{"formula": "FeRuIr₂", "sg": "P4/mmm", "xc": "DFT (r2SCAN)", "energy above the convex hull [meV per atom]": 47, "cohesive energy (E_coh) [eV atom⁻¹]": 6.38, "density of states at the Fermi level [per eV per atom]": 0.69, "γ_band [mJ/(mol K²)]": 6.48, "ρ [g cm⁻³]": 16.6, "formation energy with SOC [eV atom⁻¹]": -0.083}
{"formula": "Zr2AgAu", "sg": "P4mm", "xc": "DFT (r2SCAN)", "energy above the convex hull [meV per atom]": 0.0, "cohesive energy (E_coh) [eV atom⁻¹]": 4.79, "density of states at the Fermi level [per eV per atom]": 0.52, "γ_band [mJ/(mol K²)]": 4.88, "ρ [g cm⁻³]": 10.15, "formation energy with SOC [eV atom⁻¹]": -0.381}
{"formula": "Y₃Cu₃Ga₈", "sg": "C2/m", "xc": "DFT (r2SCAN)", "energy above the convex hull [meV per atom]": 58, "cohesive energy (E_coh) [eV atom⁻¹]": 3.85, "density of states at the Fermi level [per eV per atom]": 0.35, "γ_band [mJ/(mol K²)]": 11.5, "ρ [g cm⁻³]": 6.87}
{"formula": "Rb₂Co₃S₄", "sg": "Ibam", "xc": "DFT (r2SCAN)", "vibrational entropy S_vib at T = 50 K [J/(mol K)]": 43.2, "vibrational entropy S_vib at T = 100 K [J/(mol K)]": 116.1, "vibrational entropy S_vib at T = 200 K [J/(mol K)]": 231.3, "vibrational entropy S_vib at T = 298 K [J/(mol K)]": 311.4, "vibrational entropy S_vib at T = 600 K [J/(mol K)]": 462.6, "vibrational entropy S_vib at T = 1000 K [J/(mol K)]": 575.1}
{"formula": "Hf3Ru", "sg": "Immm", "xc": "PBEsol+DMFT", "electronic heat capacity coefficient [mJ/(mol K²)]": 8.984}
{"formula": "Y₂WIr₃", "sg": "P6₃/mmc", "xc": "DFT (r2SCAN)", "energy above the convex hull [meV per atom]": 0.0, "cohesive energy (E_coh) [eV atom⁻¹]": 7.01, "density of states at the Fermi level [per eV per atom]": 0.81, "γ_band [mJ/(mol K²)]": 11.40, "ρ [g cm⁻³]": 14.21, "formation energy with SOC [eV atom⁻¹]": -0.752}
{"formula": "Sc4RhCo2Hg", "sg": "R-3m", "case": "-2.4% biaxial strain in the (0001) plane", "xc": "PBEsol+DMFT", "electronic heat capacity coefficient [mJ/(mol K²)]": 16.288}
{"formula": "Sr₂Au₆SiAs", "sg": "Pmmn", "xc": "DFT (r2SCAN)", "energy above the convex hull [meV per atom]": 77, "cohesive energy (E_coh) [eV atom⁻¹]": 3.71, "density of states at the Fermi level [per eV per atom]": 0.38, "γ_band [mJ/(mol K²)]": 8.9, "ρ [g cm⁻³]": 10.62, "formation energy with SOC [eV atom⁻¹]": -0.552}